DFT results

Calculations on Bi25VO40 (C2) with DFT-HSE06 yield a calculated E_g^SOC of 2.67 eV.
With DFT-r2SCAN, we obtain for LiLuSn (P6₃mc, #186) a calculated E_g^SOC of 0.00 eV.
Calculations on Nb₃V₈W (P3m1, #156) with DFT-r2SCAN yield a calculated E_g^SOC of 0.00 eV.
With DFT-HSE06, we obtain for SrAu₄Sn (F-43m, #216) a calculated E_g^SOC of 0.00 eV.
With DFT-HSE06, we obtain for a disordered solid solution of ZnSe₁₋ₓOₓ (x = 0.071) (P6₃mc, #186) a calculated E_g^SOC of 1.87 eV and a calculated bowing constant of the band gap of 7.33 eV.
Calculations on CaAgSb (P6₃/mmc, #194) with r²SCAN+rVV10 yield a calculated E_g^SOC of 0.00 eV.
Calculations on Th6PSe3S2 (C2/m) with r²SCAN+rVV10 yield a calculated E_g^SOC of 0.00 eV.
With DFT-r2SCAN, we obtain for Mg₃Ir (P6₃/mmc, #194) a calculated E_g^SOC of 0.00 eV.